DFT results

- Li2ZnThTe4 (P2/m): DFT (PBEsol) unit cell volume (8 atoms) 215.4 Å³
- AuS2Br (C2221): DFT-LDA unit cell volume (16 atoms) 394.4 Å³
- ytterbium hexaboride (Pm-3m): r2SCAN meta-GGA unit cell volume (Z = 1) 69.44 Å³
- WPt2Cu (P4/mmm): DFT (PBEsol) unit cell volume (4 atoms) 56.69 Å³
- AgAlSiSe4 (I-4): r2SCAN+rVV10 unit cell volume (Z = 2) 349.3 Å³, volume per atom 24.95 Å³
- SrHg2Ge2 (I4/mmm): OFR2 unit cell volume (10 atoms) 242.5 Å³, volume per atom 24.25 Å³
- hafnium orthosilicate (F-43m): DFT (PBE) unit cell volume 552.7 Å³, number of atoms in the cell 24
- BaCaSe2 (P63/mmc): DFT-LDA unit cell volume 230.2 Å³, number of formula units Z 2, volume per atom 28.77 Å³
- C6H8N2 (P21/c): PET-MAD-S 1.6+D3(BJ) (machine-learned potential) unit cell volume (32 atoms) 276.6 Å³
- Ba2SrLa3N3O3 (Cm): DFT (PBEsol) (remark: doubtful: it relaxed to a cell whose proportions differ from the given one's by over 8%) unit cell volume 452.0 Å³, number of formula units Z 2, volume per atom 18.84 Å³
- KCaBi (P4/nmm): r2SCAN meta-GGA unit cell volume (Z = 2) 245.2 Å³, volume per atom 40.86 Å³
- Li3Tl (Fm-3m): WC unit cell volume 290.6 Å³, number of atoms in the cell 16